| compound | symmetry | case | theory | remark | formation energy [eV/atom] | experiment |
|---|---|---|---|---|---|---|
| TiTaWCo | F-43m | - | RPA@r2SCAN | - | -0.09 | - |
| ZrFe₀.₇₅Co₀.₂₅Si | Pnma | chemically disordered alloy | r²SCAN | - | -0.71 | - |
| FePd5 | Cmmm | - | PBEsol | - | -0.08 | - |
| LiHfPd₆ | P4/mmm | - | r²SCAN | - | -0.58 | - |
| FeTi5(PO4)6 | P1 | - | r2SCAN+U | - | -2.73 | - |
| ZrSn₂O₄ | P4/mmm | - | r2SCAN+rVV10 | - | -2.35 | - |
| Rh3ZnAl2 | P4/mmm | - | r²SCAN | - | -0.98 | - |
| Cu₂ZnSiO₄ | C2/m | - | RPA@r2SCAN | - | -1.69 | - |
| Ca3AuN | Pm-3m | - | r²SCAN | - | -0.84 | - |
| GdZrO₄ | C2/m | - | r2SCAN+rVV10 | - | -3.44 | - |
| Ca₃Cu₂ | P4/mbm | - | r²SCAN | - | -0.05 | - |
| TlSrInF6 | Imma | - | r²SCAN | - | -3.04 | - |
| UO₂ | Fm-3m | - | B3LYP | - | -4.05 | formation enthalpy -256.6 kcal/mol, or -3.709 eV/atom (298 K, combustion calorimetry) |
| RhCu₂ | Fd-3m | - | LDA | doubtful: it includes the strain energy of another functional's geometry | 0.17 | - |
| ScZnAl₂ | Cmcm | - | r²SCAN | - | -0.40 | - |
| Fe₀.₅Ti₁.₅O₃ | R-3c | chemically disordered alloy | r2SCAN+U | - | -2.85 | - |